Simulation summary

triclinic C₁₇H₁₄CoN₂O₄ in P1̄ | r2SCAN+rVV10 | electron effective mass m_n* (density of states) 2.5 m_0 | effective conduction band density of states (300 K) 1e+20 per cm³ | energy offset of the next same-spin conduction band 0.03 eV | absolute energy difference between the majority- and minority-spin conduction band edges 0.04 eV | m_dh* 12 m_0 | effective DOS N_v (T = 300 K) 1e+21 per cm³
Mn4P6ON12 in I-43m | DFT (r2SCAN) | electron effective mass m_n* (density of states) 1.0 m_0 | effective conduction band density of states (300 K) 2.6e+19 per cm³ | energy offset of the next same-spin conduction band 0.09 eV | hole effective mass 2.2 m_0 | m_dh* 4.1 m_0 | effective DOS N_v (T = 300 K) 2.1e+20 per cm³